Calculated properties

| Crystal | Space group | Case | Theory | Remark | Result |
|---|---|---|---|---|---|
| hexagonal MnMoP<sub>2</sub> | P6<sub>3</sub>/mmc | Mn<sub>P</sub><sup>0</sup>, 32-atom cell | r2SCAN | - | density of states within about 0.4 eV of the Fermi level 0.504 states/eV per atom; spin polarisation near the Fermi level -24.26 % |
| V2CoPt6 | Fmmm | - | r²SCAN with spin–orbit coupling | - | orbital moments (spins along a, V) 0.077 μB; orbital moments (spins along c, V) 0.069 μB |
| tetragonal BaLa<sub>2</sub>ZnO<sub>5</sub> | I4/mcm | N<sub>O</sub>, site 16l at 0.15 0.65 0.37 | r²SCAN with HSE06 band edges | further charges may be stable | transition level above valence band (+3/+2) 0.89 eV; transition level below conduction band (+3/+2) 3.77 eV |
| Cs3Hg2PdF9 | P-3m1 | - | r²SCAN shifted to the HSE06 gap | - | computed onset above band gap 0.51 eV; onset of direct absorption at 10 per μm 3.46 eV; direct absorption at 589 nm 0.00 per μm; efficiency of an ideal solar cell 0.5 μm thick by direct absorption 3.9 % |
| RhGa3 | P42/mnm | electrons | r²SCAN with spin–orbit coupling | The undoped crystal's own electrons and holes change the coefficient by 10 μV/K or more up to 10²¹ per cm³ at 300 K, up to 10²¹ at 600 K and up to 10²¹ at 900 K, and the second set's often at heavier doping and lower temperature too. Those values, of which some even have their sign reversed, hang on the overlap, and on giving electrons and holes the same relaxation time. HSE06 gives these bands no gap | Seebeck coefficient at 600 K (doping 1e+18 per cm³) -1 μV/K; Seebeck coefficient at 600 K (doping 1e+19 per cm³) -2 μV/K; Seebeck coefficient at 600 K (doping 1e+20 per cm³) -4 μV/K; Seebeck coefficient at 600 K (doping 1e+21 per cm³) -26 μV/K |
| monoclinic Mg<sub>5</sub>Ni | C2/m | - | r2SCAN | - | states at the Fermi level 0.32 per eV per atom |
| tetragonal CaAgCu<sub>2</sub>F<sub>8</sub> | I-4 | - | r²SCAN+U | - | nearest neighbours (Cu–F) 1.88 Å; nearest neighbours (Ag–F) 2.19 Å; nearest neighbours (Ca–F) 2.21 Å |
| RbCdMnBr5 | C2/c | - | r²SCAN+U+rVV10 | - | hole mass (at 7° from the normal to the bc plane) 2.3 m_e; hole mass (at 7° from c) 8.4 m_e; hole mass (along b) 27 m_e |
| In4N2AsSb | P-4m2 | +0.5% uniaxial strain along [100] | PBEsol | - | volume 22.4 Å³/atom |
| BiCu3S3 | P212121 | Bi on S's site, site 4a at 0.12 0.55 0.75, in the growth that favours it most | r²SCAN with HSE06 band edges | - | formation energy with Fermi level in mid gap 1.60 eV |
| Ti4MnGa3 | Pmm2 | - | r2SCAN | - | resistivity times mean free path along worst axis 143 ×10⁻¹⁶ Ω m²; spin polarisation of current 6 % |
| orthorhombic CaFeZr<sub>2</sub>N<sub>4</sub> | Cmcm | - | r2SCAN | - | nearest neighbours (Fe–N) 1.90 Å; nearest neighbours (Zr–N) 2.13 Å; nearest neighbours (Ca–N) 2.48 Å |
| triclinic LaAt<sub>4</sub> | P-1 | - | r²SCAN+rVV10 | - | energy above hull 28 meV/atom; density 7.08 g/cm³; formation energy with spin-orbit coupling -1.050 eV/atom |
| cubic Rh<sub>4</sub>Ni<sub>3</sub>PtGe<sub>4</sub> | P-43m | at 3 GPa | r²SCAN+SOC | - | density of states within about 0.4 eV of the Fermi level 0.432 states/eV per atom |
| rhombohedral RbBiS<sub>2</sub> | R3m | - | r²SCAN+rVV10 | - | distance to the next valence band 0.64 eV |
| tetragonal Ba<sub>4</sub>AsP | P4/mmm | - | r²SCAN+rVV10 | - | bulk modulus 30 GPa |
| rhombohedral LaYScAlO<sub>6</sub> | R3 | +0.8% biaxial strain in the (0001) plane | PBEsol | - | energy relative to the unstrained cell 1.678 meV/atom; mean in-plane stress, positive in tension 3.137 GPa |
| monoclinic Ca<sub>2</sub>B<sub>2</sub>O<sub>5</sub> (001) surface | P2<sub>1</sub>/c | outermost layer O, subsurface Ca, from the bulk band edges | HSE06 | - | surface ionization energy 7.14 eV |
| CeCu2Si2 | I4/mmm | - | PBEsol | - | net moment 0.00 μB/atom |
| tetragonal Sc<sub>2</sub>CoAl<sub>4</sub>Ge<sub>2</sub> | I4/mmm | - | r2SCAN | - | bulk modulus 105 GPa |
| hexagonal BaCa<sub>2</sub>In<sub>6</sub>O<sub>12</sub> | P-6 | - | HSE06 | - | volume 13.1 Å³/atom |
| cubic ScCu<sub>4</sub>Cd | F-43m | -2.4% biaxial strain in the (110) plane | PBEsol | - | lowest optical phonon at the zone centre (negative if imaginary) 109.0 cm⁻¹ |
| orthorhombic perovskite YScO<sub>3</sub>(100)/cubic La<sub>2</sub>O<sub>3</sub>(110), coincidence cell 2 | - | - | r²SCAN+rVV10 | - | work of separation 1.48 J/m²; shortest distance across 2.07 Å; interface dipole 1.71 eV |
| rhombohedral LiPtF<sub>6</sub> | R-3 | - | HSE06 | - | density of states within about 0.2 eV of the Fermi level 0.678 states/eV per atom |